C₆H₅AgN₂O₂S (P2₁/c) | r2SCAN+rVV10 shifted to the HSE06 gap | photon energy hν at the 1 per micron onset of direct absorption: 3.59 eV | theoretical excess of the optical onset over the energy gap: 0.06 eV | photon energy hν at the 10 per micron onset of direct absorption: 3.66 eV | direct absorption coefficient at 589 nm: 0.00 per μm | ideal solar cell efficiency η (thickness L = 0.5 μm, direct absorption): 0.9 %
Bi1 O19 Ta7 (P6̄c2), O 1s core level | HSE06 hybrid DFT | binding energy below the valence band edge: 526.76 eV